| formula | space group | functional | remark | heat of formation [eV per atom] |
|---|---|---|---|---|
| AlCGa3O4 | Cc | DFT-r2SCAN | - | -1.77 |
| Bi2Li3Y | P-3m1 | r2SCAN-L | doubtful: it includes the strain energy of another functional's geometry | -0.74 |
| Ca2Ge3Ir2Zn | Cm | DFT-r2SCAN | - | -0.58 |
| Ba6Br3HPd2 | C2/m | r2SCAN+rVV10 | - | -1.21 |
| Ag2Br2Cl2Mg | Cmmm | DFT-PBEsol | - | -0.99 |
| Co2Pt | I4/mmm | DFT (LDA) | doubtful: it includes the strain energy of another functional's geometry | -0.01 |
| ILaN | C2/m | r2SCAN+rVV10 | - | -1.58 |
| C4Si3Ti | P3m1 | GAM | - | 0.10 |
| elpasolite Br6Cs2NaY | - | r2SCAN+rVV10 | - | -2.11 |
| Ba4Ir3O12Ti | R-3m | DFT-r2SCAN | - | -2.24 |
| PtY3Zn2 | P4/mmm | DFT-r2SCAN | - | -0.72 |
| Al2InGa3PAs5 | R3 | DFT-HSE06 | - | -0.49 |
| In3Ta2 | P4/m | DFT (LDA) | - | 0.21 |
| Sc4Mg3Bi | C2/m | DFT-r2SCAN | - | -0.20 |
| Fe14AlPb | Cmmm | DFT-PBEsol | - | 0.11 |
| Al2AsLiS2 | I-4m2 | DFT-r2SCAN | - | -1.15 |